At the PBEsol level, ordered Mg0.5Zn0.5Te [R3m, rhombohedral] shows a Debye temperature from elastic constants of 198.2 K.